Measured properties

When PrH3 (face-centred cubic, Fm-3m, Z = 4) is measured, the volume of the conventional unit cell is 165.1 Å³.

When PdTe2 (merenskyite, P-3m1, 3 atoms per cell) is measured, the volume of the conventional unit cell is 72.41 Å³.